First-principles data

ordered Mg0.25Cd0.5Zn0.25S (#156) by LDA -> orientationally averaged effective hole mass (harmonic average) 0.383 mₑ
Al3PSe3 (#8) by r²SCAN -> volume 23.5 Å3/atom
CsOsO3 (P63/mmc) by r²SCAN -> density ρ 6.68 g/cm3, signed distance to the hull of all other phases (positive above) 13 meV/atom, E_coh per atom 4.89 eV/atom
LuPt (#221) by PBE -> density ρ 15.20 g/cm3, signed distance to the hull of all other phases (positive above) 40 meV/atom, E_coh per atom 6.08 eV/atom, DOS at the Fermi level 0.51 per eV per atom
BeSi3P2 (#119) by HSE06 -> calculated band gap 1.23 eV
RbNaHfF6 (P4/nmm) by HSE06 -> calculated minimum direct band gap 9.36 eV
RbCd4As3 (#166) by r2SCAN+rVV10 -> total magnetic moment per atom 0.00 μB/atom
Ir2CS (#194) by PBE -> density of states N(E) averaged over approximately EF ± 0.2 eV 0.537 states/eV per atom